Calculated properties

1T-ZrTe2 (P-3m1, no. 164), Au replacing Zr (Au_Zr), 1 in every 9 substituted by HSE -> density of states within about 0.4 eV of the Fermi level 0.208 states/eV per atom
Ta3W3S6SbTe5 (Cm), far pair by r²SCAN+D3(BJ) -> density of states within about 0.4 eV of the Fermi level 0.473 states/eV per atom
VCoPt2 (P4/mmm) by r²SCAN -> density of states within about 0.4 eV of the Fermi level 0.845 states/eV per atom, spin polarisation near the Fermi level 26.40 %, largest spin moment on one atom 1.773 μB
LaFe2Ga9 (P6/mmm, no. 191) by r²SCAN -> density of states within about 0.4 eV of the Fermi level 0.414 states/eV per atom
Fe3Co (I4/mmm, no. 139), neutral Co vacancy (V_Co), periodic cell with 32 atoms by r²SCAN+rVV10 -> density of states within about 0.4 eV of the Fermi level 0.528 states/eV per atom, spin polarisation near the Fermi level -49.73 %, net spin moment of the cell 76.63 μB, largest spin moment on one atom 2.932 μB
Hf6CN (P-31c, no. 163), Ti replacing Hf (Ti_Hf), 1 in every 24 substituted by GGA-PBEsol -> density of states within about 0.4 eV of the Fermi level 0.752 states/eV per atom
W2Te (C2/m, no. 12) by DFT-LDA -> density of states within about 0.4 eV of the Fermi level 0.569 states/eV per atom
Pt3Pd4Au (C2/m, no. 12), neutral Pt vacancy (V_Pt) (next to 8 Pd and 4 Pt), periodic cell with 32 atoms by r²SCAN -> density of states within about 0.4 eV of the Fermi level 1.417 states/eV per atom
La5Pb3Se (P63/mcm), neutral Pb vacancy, 36-atom cell by r²SCAN -> density of states within about 0.4 eV of the Fermi level 0.792 states/eV per atom
Ti2SiSb3 (P-4m2), Cd substituting for Sb (9-fold site), 1 in 12 by HSE (remark: doubtful: the average over energy may be far from the value at the Fermi level itself, and can even change the other way) -> density of states within about 0.4 eV of the Fermi level 0.329 states/eV per atom
WFeIr6 (P4/mmm, no. 123) by DFT-LDA -> density of states within about 0.4 eV of the Fermi level 0.755 states/eV per atom, largest spin moment on one atom 2.679 μB
epsilon-TaN (P-62m, no. 189), Pd replacing Ta (Pd_Ta) (3-fold site), 1 in every 18 substituted by DFT-LDA -> density of states within about 0.4 eV of the Fermi level 0.219 states/eV per atom
B2 HfRu (Pm-3m, no. 221) by DFT-LDA -> density of states within about 0.4 eV of the Fermi level 0.276 states/eV per atom
Ag7AuCuSn2 (Cm, no. 8) by GGA-PBEsol -> density of states within about 0.4 eV of the Fermi level 0.284 states/eV per atom
FeIr3 (P4/mmm) by r²SCAN -> density of states within about 0.4 eV of the Fermi level 0.920 states/eV per atom, largest spin moment on one atom 3.211 μB
MgSc2Al9 (P4/mmm, no. 123), neutral antisite Al on the Sc sublattice (Al_Sc), periodic cell with 48 atoms by r²SCAN+D3(BJ)-ATM -> density of states within about 0.4 eV of the Fermi level 0.349 states/eV per atom
rock salt CdO by optB88-vdW -> density of states within about 0.4 eV of the Fermi level 0.321 states/eV per atom
Hf4Pd4BiSb3 (Fmm2) by DFT-LDA -> density of states within about 0.4 eV of the Fermi level 0.649 states/eV per atom
Hf8Rh2AgAu (I4/mmm, no. 139), (110) plane strained biaxially by -2% by r²SCAN+SOC -> density of states within about 0.4 eV of the Fermi level 0.567 states/eV per atom
Ba3Mg3Pd3ZnCd2 (Cm) by AM05 -> density of states within about 0.4 eV of the Fermi level 0.562 states/eV per atom
NbSi (P213), Ta substituting for Nb, 1 in 16 by optB88-vdW -> density of states within about 0.4 eV of the Fermi level 0.512 states/eV per atom
SrAg2CuF8 (I-4, no. 82) by DFT-LDA -> density of states within about 0.4 eV of the Fermi level 0.353 states/eV per atom, spin polarisation near the Fermi level 17.44 %, largest spin moment on one atom 0.520 μB
HfZrIr6B (F-43m, no. 216) by DFT-LDA -> density of states within about 0.4 eV of the Fermi level 0.387 states/eV per atom
Pd4NiAl5 (P4/mmm), Fe substituting for Al (site 1 of 3), 1 in 20 by r²SCAN+rVV10 -> density of states within about 0.4 eV of the Fermi level 0.373 states/eV per atom, spin polarisation near the Fermi level -10.00 %, net spin moment of the cell 3.587 μB, largest spin moment on one atom 3.339 μB
Au6Bi3Te2Se (Cm, no. 8) by mBEEF -> density of states within about 0.4 eV of the Fermi level 0.409 states/eV per atom
In5AlN4As2 (P3m1, no. 156), in the In5AlN4P2 lattice by WC -> density of states within about 0.4 eV of the Fermi level 0.137 states/eV per atom
Ir2Si (Pnma), Sb substituting for Ir (site 1 of 2), 1 in 16 by SCAN+rVV10 -> density of states within about 0.4 eV of the Fermi level 0.439 states/eV per atom
Rh3Ni (I4/mmm, no. 139), neutral antisite Rh on the Ni sublattice (Rh_Ni), periodic cell with 32 atoms by HISS -> density of states within about 0.4 eV of the Fermi level 0.528 states/eV per atom, spin polarisation near the Fermi level -5.54 %, net spin moment of the cell 17.13 μB, largest spin moment on one atom 1.499 μB
GdNi2 (Fd-3m) by optB88-vdW+U -> density of states within about 0.4 eV of the Fermi level 0.626 states/eV per atom, spin polarisation near the Fermi level 12.51 %, largest spin moment on one atom 6.948 μB
Hf2Nb2S5Te3 (Pm, no. 6) by HISS -> density of states within about 0.4 eV of the Fermi level 0.377 states/eV per atom
NbPd2Al (P63/mmc, no. 194) by GGA-PBEsol -> density of states within about 0.4 eV of the Fermi level 0.598 states/eV per atom
TaPtCu4 (F-43m, no. 216), Ni replacing Cu (Ni_Cu), Ni doping level: 25% by r²SCAN+SOC (remark: doubtful: the average over energy may be far from the value at the Fermi level itself, and can even change the other way) -> density of states within about 0.4 eV of the Fermi level 0.468 states/eV per atom